Calculations on Zr4ZnAlC2 (No. 187) with r²SCAN yield a states at the Fermi level per eV per atom of its element (Zr 4d) of 0.88, a states at the Fermi level per eV per atom of its element (Zn 3d) of 0.018, a states at the Fermi level per eV per atom of its element (Al 3p) of 0.23 and a states at the Fermi level per eV per atom of its element (C 2p) of 0.15.
With r²SCAN, we obtain for substitutional Si on the P site in LaPS (No. 62) (12.5% Si) a lattice constant a of 5.762 Å, a lattice constant b of 5.648 Å, a lattice constant c of 17.32 Å, a mean distance from the doped site to its 2 nearest neighbours of 2.275 Å and a change in volume per atom of 0.537 %.
With r2SCAN+rVV10, we obtain for an orthorhombic BaZnOS(010)/rhombohedral KBiS2(10-14) stack a work of separation of 0.39 J/m², a shortest distance across of 2.93 Å and an interface dipole of 0.65 eV.
Calculations on Pd5AgAs (No. 123) with r²SCAN yield a mean Bader basin volume (Pd) of 16.5 Å³, a mean Bader basin volume (Ag) of 15.5 Å³ and a mean Bader basin volume (As) of 13.7 Å³.
Calculations on Cu3Bi (Pmmn) (on the lattice of Cu3Sn) with r²SCAN yield a mean distance to the nearest neighbour of 2.517 Å and a mean distance from the Bi site to its 12 nearest neighbours of 2.756 Å.
Calculations on SrCrF6 (C2/m) with r2SCAN+U yield an electrons per atom (filled shells, Cr 3d) of 3.6, a band centre from the valence band top (filled shells, Cr 3d) of -3.46 eV, an electrons per atom (filled shells, F 2p) of 5.6 and a band centre from the valence band top (filled shells, F 2p) of -3.19 eV.
Calculations on Tl2AmP2S7 (C2/m) with r2SCAN+rVV10 yield an electrons per atom (filled shells, P 3p) of 2.9, an electrons per atom (filled shells, S 3p) of 4.5 and a band centre from the valence band top (filled shells, S 3p) of -2.43 eV.
With r²SCAN, we obtain for LaCuMgSe3 (No. 11) a highest mode slope of 6.7 cm-1/GPa, a highest mode Gruneisen parameter of 1.52, a least Gruneisen parameter of modes from 50 cm-1 of -0.1 and a bulk modulus of 56 GPa.
With r²SCAN, we obtain for V4CAs2 (No. 55) a bulk modulus of 156 GPa.
With r2SCAN+rVV10 with HSE06 band edges, we obtain for cubic CaTe(100)/tetragonal CaCrO4(110) a valence offset (film less substrate) of 3.49 eV and a conduction offset (film less substrate) of 1.96 eV.
With r²SCAN, we obtain for Y2Mn5Co12 (R-3m) a formation energy of -0.05 eV/atom.
With r²SCAN, we obtain for CdGaTaO5 (No. 15) a distance to the next valence band of 0.03 eV.
Calculations on Hf2ON2 (No. 1) with r²SCAN yield an electrons per atom (filled shells, Hf 5d) of 1.9, a band centre from the valence band top (filled shells, Hf 5d) of -3.40 eV, an electrons per atom (filled shells, O 2p) of 5.0, a band centre from the valence band top (filled shells, O 2p) of -4.18 eV, an electrons per atom (filled shells, N 2p) of 4.2 and a band centre from the valence band top (filled shells, N 2p) of -2.25 eV.
With r²SCAN, we obtain for Mg5Se4S (I-4) a volume of 25.5 Å³/atom.
Calculations on TcBe22 (Fd-3m) with r²SCAN yield a formation energy of -0.08 eV/atom.
With r2SCAN shifted to the HSE06 gap, we obtain for Rb6NpO6 (No. 148) a refractive index at long wavelengths of 1.74, an electronic permittivity of 3.03, a refractive index at 589 nm of 1.77, a birefringence at long wavelengths of 0.001, a birefringence at 589 nm of 0.001 and a Abbe number of 33.
With r²SCAN, we obtain for the (10-11) surface of Ni7B3 (P63mc) (ending in Ni over Ni4B2) a work function of 4.90 eV.
With r²SCAN, we obtain for KCuPO4 (No. 64) (at 300 K) a lattice thermal conductivity within one 100 nm grain (a) of 2.8 W/(m K), a lattice thermal conductivity within one 100 nm grain (b) of 1.4 W/(m K) and a lattice thermal conductivity within one 100 nm grain (c) of 0.91 W/(m K).
With r²SCAN, we obtain for Cu(O2)(SeO3) (P21/c) a formation energy of -0.52 eV/atom.
Calculations on Pd2Au2Al (No. 139) with PET-OMat-S (machine-learned potential) (remark: without LO-TO splitting) yield a highest zone-center phonon of 298 cm-1.
Calculations on ordered HgSe0.5S0.5 (No. 156) with HSE yield a calculated band gap with spin-orbit coupling of 0.00 eV.
Calculations on AgIn3P2Se2 (001) (No. 115) (outermost layer a half layer of Ag, subsurface Se, from the bulk band edges) with r2SCAN+rVV10 yield a surface ionization energy of 5.21 eV.
With r²SCAN, we obtain for Cu5Au5Al2 (No. 12) (remark: metallic, and in good metals electrons carry most of the heat) a bulk over shear modulus of 4.41, a longitudinal sound speed of 3.89 km/s, a transverse sound speed of 1.62 km/s, a mean sound speed of 1.83 km/s, a Debye temperature of 224 K and a minimum lattice thermal conductivity of 0.67 W/(m K).
With r²SCAN, we obtain for In2AlO4 (No. 63) a formation energy of -2.12 eV/atom.
Calculations on BaWF6 (No. 166) with PET-MAD-S 1.6 (machine-learned potential) yield an elastic constant C11 of 100.8 GPa, an elastic constant C12 of 52.21 GPa, an elastic constant C13 of 38.02 GPa, an elastic constant C33 of 97.53 GPa and an elastic constant C44 of 1.11 GPa.
With r2SCAN+U, we obtain for Ba6ZnCo5Si6O24 (No. 1) a magnetic moment of 0.07 μB/atom.
With r2SCAN with HSE06 band edges, we obtain for the Zn vacancy in LN-type ZnSnO3 (in the growth that favours it most) (remark: further charges may be stable) a formation energy with Fermi level at valence band top (charge +4) of 2.10 eV, a formation energy with Fermi level at valence band top (charge +3) of 1.86 eV, a formation energy with Fermi level at valence band top (charge +2) of 2.39 eV, a formation energy with Fermi level at valence band top (charge +1) of 3.48 eV, a formation energy with Fermi level at valence band top (charge 0) of 4.52 eV and a formation energy with Fermi level at valence band top (charge -1) of 5.48 eV.
With r2SCAN+rVV10 and r2SCAN, we obtain for AgAlSiSe4 (No. 82) an electron Frohlich coupling of 0.434, an electron polaron binding of 15 meV, an electron polaron mass of 0.27 m_e, a hole Frohlich coupling of 0.833, a hole polaron binding of 30 meV and a hole polaron mass of 1.1 m_e.
With r²SCAN, we obtain for Mg3Pt2Ag (No. 123) a states at the Fermi level of 0.26 per eV per atom.
Calculations on WO(AsO4) (No. 15) with r2SCAN+U yield an energy above hull of 88 meV/atom and a density of 6.13 g/cm³.
Calculations on Ca3LaMn4O12 (No. 6) with r2SCAN+U yield a mean Bader basin volume (Ca) of 11.2 Å³, a mean Bader basin volume (La) of 16.3 Å³, a mean Bader basin volume (Mn) of 6.8 Å³ and a mean Bader basin volume (O) of 11.6 Å³.
With r2SCAN+rVV10, we obtain for Sr5P8 (No. 12) (at 300 K) a frequency below which heat is carried in 100 nm grains (50%) of 70 cm-1 and a frequency below which heat is carried in 100 nm grains (90%) of 134 cm-1.